First-principles data

## NdCuOSe (space group No. 129)
r²SCAN results
volume of the conventional unit cell: 140.3 Å³
number of atoms in the cell: 8